[r2SCAN] BSnTa2 (P63/mmc): theoretical band gap with spin-orbit coupling = 0.00 eV
[r2SCAN+U] CdO14P4V2 (P-1), at 600 K: frequency below which heat is carried in 100 nm grains (50%) = 130 cm-1, frequency below which heat is carried in 100 nm grains (90%) = 607 cm-1
[r2SCAN+U] Ca2ErO6U (R3): nearest neighbours (U–O) = 2.15 Å, nearest neighbours (Er–O) = 2.21 Å, nearest neighbours (Ca–O) = 2.32 Å
[r2SCAN] Mg2Pd8Si (Immm): unscreened plasma energy of free electrons = 4.45 eV, least unscreened plasma energy over polarisations = 4.15 eV, plasmonic quality −ε1/ε2 at 633 nm = 0.35, sunlight absorbed by an opaque piece = 37 %, daylight through a 10 nm film = 25 %, width of hyperbolic range = 0.00 eV
[r2SCAN+D4] SbTe5 (C2): share of the equilibrium shape on its main form of face = 35 %, mean surface energy of the equilibrium shape = 0.24 J/m²
[PBEsol] CoPt6Sn (P4/mmm), neutral Pt vacancy (next to 2 Co, 8 Pt and 2 Sn), 32-atom cell (remark: doubtful): net spin moment of the cell = 0.445 μB
[r2SCAN+rVV10] gamma-GeSe (P63mc): energy of formation = -0.24 eV per atom [experiment: GeSe (Pnma): formation enthalpy = -50.3 kJ/mol (298.15 K, fluorine combustion calorimetry)]
[r2SCAN+rVV10] AgGaNb2S5 (P3m1): volume = 19.0 Å³ per atom
[PBEsol] MgPd5 (Cmmm): theoretical band gap = 0.00 eV
[r2SCAN] GaSb, +1.6% biaxial strain in the (111) plane: energy relative to the unstrained cell = 5.505 meV/atom, mean in-plane stress, positive in tension = 1.841 GPa
[r2SCAN] a-SiO2/largely crystalline HfO2 with a dipole layer of mixed oxide, 75% Sc plus 25% La (remark: a learned potential made the glass): threshold shift = -0.344 V, added thickness = 2.317 Å, energy per cation from its crystalline oxide = -0.054 eV
[r2SCAN] GaPt9Zr2 (P4/mmm): states at the Fermi level = 0.33 per eV per atom
[r2SCAN+rVV10] Fm-3m CaO(100) on F-43m ZnS(100): work of separation = 0.909 J/m², shortest distance across = 1.96 Å, interface dipole = -2.23 eV
[r2SCAN with HSE06 band edges] MgSe4Zn3 (I-42m), selenium-site vacancy (VSe): transition level above valence band (+2/0) = 1.57 eV, transition level below conduction band (+2/0) = 1.10 eV, transition level above valence band (0/-1) = 2.55 eV, transition level below conduction band (0/-1) = 0.13 eV
[HSE06+D3] F4O3P2 (Pcca): theoretical band gap = 7.85 eV
[r2SCAN] a-Ni-Hf (22 at.% Hf, balance Ni) (remark: a learned potential made the glass): density = 11.168 g/cm³, formation energy = -0.281 eV/atom